BeAlBO4 [R3] by r2SCAN -> unit cell volume (hexagonal axes, Z = 18) 1080 Å³